Calculated properties

mTASK gives La2Pd2O7 (Fd-3m) an electron effective mass of 0.97 m_0.

r2SCAN+rVV10 gives TaSb₂(001)/α-W(110) a W_sep of 4.49 J/m^2, a shortest interfacial contact distance of 2.62 Å and a Φ(TaSb₂) − Φ(W) of -1.21 eV.

r2SCAN+D4 predicts that AgCuF₆ (P312) (under +2.4% shear between [112̄0] and [11̄00]) has a maximum site-projected spin moment of 1.060 μB, a strain-induced change in total energy of 0.618 meV per atom and a shearing stress (τ) of 0.748 GPa.

HSE06+SOC gives BaCaMgSb₂ (Cmc2₁) an intrinsic σ/τ along c at 300 K of 5.6e-06 ×10¹⁸ per Ω m s, an intrinsic σ/τ along c at 600 K of 0.0070 ×10¹⁸ per Ω m s and an intrinsic σ/τ along c at 900 K of 0.094 ×10¹⁸ per Ω m s.

DFT-PBEsol gives Ga3Al5P7As (R3m) (+0.75% biaxial strain in the (0001) plane) a reciprocal of the direction-averaged inverse hole effective mass of 0.356 m_0, a strain-induced change in total energy of 1.264 meV per atom and an average in-plane stress (tensile positive) of 1.366 GPa.

r2SCAN+rVV10 gives As2SeS2 (P21/c) a net spin moment of 0.0 μ_B/atom.

r2SCAN+rVV10 predicts that K₂Bi₂SnS₆ (C2/m) has a hole eff. mass (b direction) of 0.41 m_0, a hole effective mass along the a axis of 0.78 m_0 and a hole effective mass perpendicular to the ab plane of 6.5 m_0.

DFT (LDA) predicts that Ba₂SnPbO₆ (Fm3̄m) has a K0 of 137 GPa.

DFT (r2SCAN) gives TiNi5Si (P4/mmm) a density of states at the Fermi level of 0.19 per eV per atom.

hybrid DFT (HSE06) predicts that Co₃Mn₂Cr₃O₁₆ (Cm) has a calculated lowest direct bandgap of 2.08 eV.

DFT (r2SCAN) predicts that AgCrTiSe₄ (Ima2) has a zz component of the Ti electric-field-gradient tensor in its principal axis system of 1.24 ×10²¹ V/m², a titanium electric field gradient (EFG) asymmetry parameter of 0.88, a modulus of the titanium nuclear quadrupole coupling e²Qq/h of 7.40 MHz and a highest ν_NQR(Ti) of 1.45 MHz.

DFT (r2SCAN) gives Mg₂ZrCo₉ (R3̄m) a modulus of the zirconium nuclear quadrupole coupling e²Qq/h of 39.4 MHz and a highest ν_NQR(Zr) of 11.8 MHz.

DFT (LDA) predicts that CsSc₂S₃ (P3̄m1) has a net spin moment of 0.0 μ_B/atom.

DFT (r2SCAN) predicts that AcRuOsSi₂ (I4̄m2) has a mean Ac Bader volume of 23.3 Å³, a mean Ru Bader volume of 19.4 Å³, a mean Os Bader volume of 22.8 Å³ and a mean Si Bader volume of 14.8 Å³.

AM05 gives CoPt₂Pd₂ (I4/mmm) an electronic density of states near the Fermi level (within about 0.2 eV) of 1.180 states/eV per atom, a degree of spin polarisation around EF of -23.33 % and a maximum site-projected spin moment of 1.988 μB.

hybrid DFT (HSE06) predicts that Y6CoTe5 (C2/m) has a largest magnitude of the magnetisation integrated over one Co-centred atomic sphere of 1.50 μB and a largest magnitude of the magnetisation integrated over one Y-centred atomic sphere of 0.12 μB.